DFT results

Within GGA-PBEsol, CuFe2IO6 (space group R3, No. 146) is found to have a conventional cell volume (hexagonal axes, 30 atoms) of 332.2 Å³. Sb4O5S5 (space group P-1, No. 2) was studied in GGA-PBEsol, where its volume of the unit cell (14 atoms) equals 307.0 Å³. A15 Ti3Sb was studied in r2SCAN meta-GGA, where its conventional cell volume equals 142.8 Å³ and its number of atoms in the cell equals 8. Within SCAN, AlNbO4 (space group I-4m2, No. 119) is found to have a cell volume of 136.1 Å³ and a number of atoms in the cell of 12. Within SevenNet-0 (machine-learned potential), Li4Mg (space group C2/m, No. 12) is found to have a volume of the conventional unit cell (10 atoms) of 199.7 Å³. Rb3HoTm2S6 (space group C2/m, No. 12) was studied in r2SCAN+rVV10, where its cell volume V equals 629.0 Å³, its number of atoms in the cell equals 24 and its volume per atom equals 26.21 Å³. Within r2SCAN meta-GGA, K2TiRuC6 (space group Fm-3m) is found to have a cell volume (Z = 4) of 554.1 Å³. Within r2SCAN+rVV10, ZnGaPS (space group R3m) is found to have a cell volume V (hexagonal axes) of 237.4 Å³, a number of formula units Z of 3 and a volume per atom of 19.78 Å³. Zn3Sb2 (space group C2/m) was studied in PET-OMAD-S (machine-learned potential), where its unit-cell volume (Z = 4) equals 485.9 Å³ and its volume per atom equals 24.30 Å³. Within r2SCAN meta-GGA, HgZnSeTe (space group P3m1) is found to have a volume of the unit cell of 116.0 Å³ and a number of atoms in the cell of 4. LiAuH2S2 (space group Pm, No. 6) was studied in rev-vdW-DF2, where its unit cell volume (6 atoms) equals 97.28 Å³. Cd2HfTiO6 (space group R3, No. 146) was studied in vdW-DF2, where its unit cell volume (hexagonal axes) equals 390.0 Å³, its number of atoms in the cell equals 30 and its volume per atom equals 13.00 Å³. Within MACE-MPA-0 (a learned potential that was trained on PBE), at its own relaxed structure and not DFT's, Gd5Si3 (space group P6_3/mcm, No. 193) is found to have a unit-cell volume (16 atoms) of 405.9 Å³. antifluorite Rb2O was studied in MACE-MPA-0 (machine-learned potential), where its unit-cell volume (Z = 4) equals 318.0 Å³. Ti3NbRu3Co (space group P4mm, No. 99) was studied in CHGNet 0.3.0 (machine-learned potential), where its conventional cell volume equals 117.5 Å³ and its number of atoms in the cell equals 8. SrZrNi2Sb2 (space group R3m, No. 160) was studied in SevenNet-0 (machine-learned potential), where its cell volume V (hexagonal axes, 18 atoms) equals 419.3 Å³. Within rev-vdW-DF2, L1₂-ordered Pd3Ag is found to have a cell volume V of 62.54 Å³, a number of atoms in the cell of 4 and a volume per atom of 15.64 Å³. MgZrSe3 (space group P2_1/m, No. 11) was studied in r2SCAN+rVV10, where its unit cell volume equals 240.6 Å³ and its number of atoms in the cell equals 10. TiWSi4 (space group F222, No. 22) was studied in GGA-PBE, where its unit cell volume equals 332.0 Å³ and its number of formula units Z equals 4. Within r2SCAN+rVV10, NdHf3S6 (space group Cmcm, No. 63) is found to have a volume of the unit cell of 894.8 Å³ and a number of formula units Z of 4. CoAu7 (space group I4/mmm, No. 139) was studied in GGA-PBEsol (remark: not the ground state), where its volume of the unit cell (16 atoms) equals 260.6 Å³ and its volume per atom equals 16.29 Å³. Nb8Te3 (space group R-3m, No. 166) was studied in rev-vdW-DF2, where its unit-cell volume (hexagonal axes) equals 654.1 Å³, its number of formula units Z equals 3 and its volume per atom equals 19.82 Å³. Ta2NbMo3 (space group C2/m) was studied in GGA-PBEsol, where its volume of the unit cell (Z = 2) equals 196.3 Å³. Within rev-vdW-DF2, HfZrSiTa (space group Pm, No. 6) is found to have a conventional cell volume (8 atoms) of 153.1 Å³. Within r2SCAN meta-GGA, Ba4PuO5 (space group I4) is found to have a conventional cell volume of 401.0 Å³ and a number of atoms in the cell of 20. Cu2Co2N (space group P4/mmm, No. 123) was studied in PET-OMat-S (machine-learned potential), where its unit-cell volume equals 54.46 Å³, its number of atoms in the cell equals 5 and its volume per atom equals 10.89 Å³. Co2Pt2Ni3Al7 (space group P4/mmm, No. 123) was studied in HSE06 hybrid DFT, where its unit cell volume equals 172.4 Å³ and its number of atoms in the cell equals 14. Pd5Li2Sb (space group I4/mmm, No. 139) was studied in r2SCAN meta-GGA, where its volume of the unit cell equals 233.9 Å³ and its number of formula units Z equals 2. Within r2SCAN meta-GGA, Tl2LaAgTe3 (space group Cmcm, No. 63) is found to have a unit cell volume (28 atoms) of 1079 Å³. Within GGA-PBE, Ti2CrCN2 (space group P-3m1) is found to have a unit cell volume (6 atoms) of 57.15 Å³. ScHf2Sn (space group P4/mmm, No. 123) was studied in r2SCAN meta-GGA, where its unit cell volume (Z = 1) equals 86.96 Å³ and its volume per atom equals 21.74 Å³. Within r2SCAN+rVV10, Sc2Sn3N4 (space group R3m, No. 160) is found to have a cell volume (hexagonal axes) of 408.5 Å³ and a number of atoms in the cell of 27.